Simulation summary

compound	space group	theory	remark	result
tetragonal Tm2Mn3Ge5	P4/mnc	DFT-r2SCAN	4f moments left out	total spin moment 2.78 μB/formula unit
cubic PuRu	Pm-3m	DFT-PBEsol	doubtful	magnetic moment 4.24 μB per formula unit
thortveitite-type Mn2P2O7	C2/m	DFT (LDA)	other calculations of this phase find no net moment	total spin moment 10.00 μB/formula unit
PtPd3Fe4	I4/mmm	DFT-PBEsol	another spin order may be lower	total magnetic moment 12.92 μB/formula unit
trigonal FeIr2	P-3m1	optB86b-vdW	other calculations of this phase find no net moment	total spin moment 2.37 μB/formula unit
trigonal Mn2Sb2O5	P-3m1	DFT-PBEsol	another spin order may be lower	total spin moment 9.95 μB/formula unit
tetragonal Tl2FeF5	P4/mmm	DFT-PBEsol	-	net magnetic moment 0.00 μB/formula unit
rhombohedral Mn2Sb3V3O14	R-3m	PBE+U	another spin order may be lower	total spin moment per formula unit 10.01 μB
tetragonal Hg2ZrF8	I-42m	DFT-r2SCAN	-	total spin moment 0.00 μB per formula unit
orthorhombic PdCo2B	Pnma	WC	another spin order may be lower	total magnetic moment per formula unit 2.57 μB
orthorhombic Sr3SnSe4	Fmm2	r2SCAN+rVV10	-	net moment 0.00 μB per formula unit
orthorhombic LaGdCuO4	Cmmm	DFT-HSE06	doubtful; another spin order may be lower	net magnetic moment 7.0 μB/formula unit
Co8N	Fm-3m	optB86b-vdW	-	total magnetic moment 11.24 μB per formula unit
tetragonal Fe4SiBi2	I4/mcm	DFT-r2SCAN	-	magnetic moment 9.92 μB/formula unit
triclinic FeAl2(PO4)3	P-1	r2SCAN+U	-	total spin moment 0.00 μB per formula unit
monoclinic KEuPSe4	P21/m	RPBE	in its own antiferromagnetic order	magnetic moment per formula unit 0.00 μB
monoclinic Y2O3	C2/m	DFT-r2SCAN	-	total spin moment 0.00 μB/formula unit
orthorhombic URhGe	Pnma	DFT-r2SCAN	-	magnetic moment 0.00 μB/formula unit
MnCo7	Im-3m	AM05	-	net magnetic moment per formula unit 15.05 μB
monoclinic AgBr2Cl	Cm	DFT-r2SCAN	-	total magnetic moment per formula unit 0.00 μB
hexagonal LaPtSb	P63mc	DFT-r2SCAN	-	net moment per formula unit 0.00 μB
cubic MnZnSc4Se8	F-43m	mBJ	another spin order may be lower	magnetic moment 5.00 μB per formula unit
cubic Mg2CoH7	Fm-3m	DFT-r2SCAN	-	magnetic moment per formula unit 0.00 μB
titanite-type CaGe2O5	C2/c	r2SCAN+rVV10	-	total magnetic moment 0.00 μB/formula unit